Sr$_{3}$Al$_{2}$Sn$_{3}$ (space group Cmcm) by DFT (r2SCAN) → unit cell volume (32 atoms) 951.0 Å³
Sb$_{2}$SeTe$_{2}$ (space group R3m) by PBE+D4 → unit-cell volume (hexagonal axes, 15 atoms) 449.3 Å³
BaPd$_{2}$Pt$_{2}$Ag (space group Imm2) by DFT-PBEsol → cell volume V 224.5 Å³, number of atoms in the cell 12
PtPb$_{4}$ (space group P4/nbm) by SevenNet-0 (machine-learned potential) → unit cell volume (10 atoms) 287.3 Å³
ZrIrCuAl (space group F-43m) by DFT (r2SCAN) → cell volume V (16 atoms) 248.6 Å³
strontium metaborate (space group Pbcn) by DFT-PBEsol → conventional cell volume (Z = 4) 341.3 Å³
ilmenite nickel titanate by DFT (r2SCAN) → unit cell volume (hexagonal axes) 300.0 Å³, number of atoms in the cell 30
Ti2N2S (space group I4/mmm) by DFT (r2SCAN) → cell volume V 166.3 Å³, number of formula units Z 2, volume per atom 16.63 Å³
Ag$_{2}$Bi$_{6}$Te$_{5}$S$_{5}$ (space group Pm) by DFT-PBE → cell volume V (18 atoms) 545.8 Å³
Hf$_{4}$AuGeC$_{2}$ (space group P-6m2) by DFT-PBEsol → unit-cell volume 126.1 Å³, number of formula units Z 1
LuLaO2 (space group R-3m) by SevenNet-l3i5 (machine-learned potential) → volume of the conventional unit cell (hexagonal axes) 183.8 Å³, number of formula units Z 3
Ru6CuRhAl16 (space group C2/m) by PET-OMAD-S (machine-learned potential) → volume of the unit cell 659.7 Å³, number of formula units Z 2